[r²SCAN+rVV10] ordered Bi2Te1.5Se1.5 (R3m, No. 160): square root of the per-axis mean-square displacement (MSD) of Bi at 298 K = 0.116 Å, square root of the per-axis mean-square displacement (MSD) of Te at 298 K = 0.110 Å, square root of the per-axis mean-square displacement (MSD) of Se at 298 K = 0.105 Å
[r2SCAN] GaFeCo2 (Fm-3m, No. 225): square root of the per-axis mean-square displacement (MSD) of Co at 298 K = 0.060 Å, square root of the per-axis mean-square displacement (MSD) of Fe at 298 K = 0.059 Å, square root of the per-axis mean-square displacement (MSD) of Ga at 298 K = 0.063 Å
[r2SCAN] InIrY4 (F-43m, No. 216): square root of the per-axis mean-square displacement (MSD) of Y at 298 K = 0.098 Å, square root of the per-axis mean-square displacement (MSD) of Ir at 298 K = 0.095 Å, square root of the per-axis mean-square displacement (MSD) of In at 298 K = 0.097 Å
[r2SCAN] Ru3Zr2Sb2 (R3m, No. 160): square root of the per-axis mean-square displacement (MSD) of Zr at 298 K = 0.060 Å, square root of the per-axis mean-square displacement (MSD) of Ru at 298 K = 0.058 Å, square root of the per-axis mean-square displacement (MSD) of Sb at 298 K = 0.061 Å
[r2SCAN] SrPbGeO4 (P212121): square root of the per-axis mean-square displacement (MSD) of Sr at 298 K = 0.087 Å, square root of the per-axis mean-square displacement (MSD) of Pb at 298 K = 0.100 Å, square root of the per-axis mean-square displacement (MSD) of Ge at 298 K = 0.075 Å, square root of the per-axis mean-square displacement (MSD) of O at 298 K = 0.107 Å
[r²SCAN+rVV10] americium oxybromide (P4/nmm, No. 129): square root of the per-axis mean-square displacement (MSD) of Am at 298 K = 0.091 Å, square root of the per-axis mean-square displacement (MSD) of O at 298 K = 0.097 Å, square root of the per-axis mean-square displacement (MSD) of Br at 298 K = 0.114 Å
[r²SCAN+rVV10] Cr4AlCuTe8 (F-43m, No. 216): square root of the per-axis mean-square displacement (MSD) of Cu at 298 K = 0.111 Å, square root of the per-axis mean-square displacement (MSD) of Al at 298 K = 0.094 Å, square root of the per-axis mean-square displacement (MSD) of Cr at 298 K = 0.089 Å, square root of the per-axis mean-square displacement (MSD) of Te at 298 K = 0.090 Å
[r2SCAN] antifluorite lithium selenide (Fm-3m, No. 225): square root of the per-axis mean-square displacement (MSD) of Li at 298 K = 0.130 Å, square root of the per-axis mean-square displacement (MSD) of Se at 298 K = 0.097 Å
[r2SCAN] ordered Cd0.5Zn0.5S (I-42d, No. 122): square root of the per-axis mean-square displacement (MSD) of Cd at 298 K = 0.120 Å, square root of the per-axis mean-square displacement (MSD) of Zn at 298 K = 0.110 Å, square root of the per-axis mean-square displacement (MSD) of S at 298 K = 0.101 Å
[r²SCAN+rVV10] Sr2ZnBiP (P21/m): square root of the per-axis mean-square displacement (MSD) of Sr at 298 K = 0.116 Å, square root of the per-axis mean-square displacement (MSD) of Zn at 298 K = 0.120 Å, square root of the per-axis mean-square displacement (MSD) of Bi at 298 K = 0.112 Å, square root of the per-axis mean-square displacement (MSD) of P at 298 K = 0.106 Å
[r2SCAN] Cu3Au-type InZr3: square root of the per-axis mean-square displacement (MSD) of Zr at 298 K = 0.078 Å, square root of the per-axis mean-square displacement (MSD) of In at 298 K = 0.075 Å
[r2SCAN] Al11ZnLaO19 (P6_3mc, No. 186): square root of the per-axis mean-square displacement (MSD) of La at 298 K = 0.073 Å, square root of the per-axis mean-square displacement (MSD) of Zn at 298 K = 0.062 Å, square root of the per-axis mean-square displacement (MSD) of Al at 298 K = 0.056 Å, square root of the per-axis mean-square displacement (MSD) of O at 298 K = 0.062 Å